Simulation summary

Calculations on Cr₂CoIr₈ [C2/m, No. 12] with DFT-r2SCAN yield a states at the Fermi level per eV per atom of its element (Cr 3d) of 0.71, a states at the Fermi level per eV per atom of its element (Co 3d) of 0.72 and a states at the Fermi level per eV per atom of its element (Ir 5d) of 0.65.
Calculations on TaW2Ru [C2/m] with DFT-PBEsol yield a lowest optical phonon at the zone centre (negative if imaginary) of 65.66 cm⁻¹, an electron-phonon coupling constant λ of 0.585 and an electrons' mean free path at 300 K of 5.617 nm.
With r²SCAN+U, we obtain for BiCrF6 [R-3] an elastic constant (C11) of 38.9 GPa, an elastic constant (C12) of -5.5 GPa, an elastic constant (C13) of 19.3 GPa, an elastic constant (C33) of 62.5 GPa, an elastic constant (C44) of 38.7 GPa and an elastic constant (C14) of -17.5 GPa.
Calculations on ScTi2Ni9 [P4/mmm] with DFT-r2SCAN yield a reflectance (450 nm) of 65 %, a reflectance (550 nm) of 65 %, a reflectance (633 nm) of 67 % and a reflectance (650 nm) of 67 %.
With r²SCAN+U, we obtain for Ba4CaCu2Fe4F28 [C2] a volume of 13.9 Å³/atom.
Calculations on KAg₃SnSe₄ [P4̄3m, No. 215] with GAM yield a bulk modulus of 16 GPa.
With r²SCAN+rVV10, we obtain for acetic acid (C₂H₄O₂) [Pna2₁, No. 33] a nearest neighbours (H–O) of 1.01 Å, a nearest neighbours (C–H) of 1.09 Å and a nearest neighbours (C–O) of 1.23 Å.
Calculations on the random-alloy phase of Ni₀.₉₁₇Ca₀.₀₈₃Nb₂O₆ [Pbcn, No. 60] with r²SCAN+U yield a volume of 11.3 Å³/atom.